First-principles data

## hexagonal Fe9Ga2Ge3Te8 [P-6m2, #187], double counting: fixed, bands: r2scan, kelvin: 600, wavelength: 5000
r²SCAN+DMFT at 600 K with no U on the anions and a fixed double counting results
paramagnetic gap from the DMFT optics calculation: 0.0 eV
reflectance at a wavelength of 5000 nm from dynamical mean-field theory: 71 %
α_DMFT(λ = 5000 nm): 16.4 per μm
ratio of DMFT to DFT optical spectral weight up to 0.5 eV: 69 %
share of incident solar energy absorbed by a flat surface in DMFT: 58 %
T_vis of a 10 nm metal film from DMFT: 41 %